Crystal; Space group; Theory; Imaginary part of the dielectric constant due to interband transitions at 3 eV; Imaginary part of the dielectric constant due to interband transitions at 5 eV
AuCu4Ga3La2; P-4m2; r2SCAN meta-GGA; 7.5; 7.2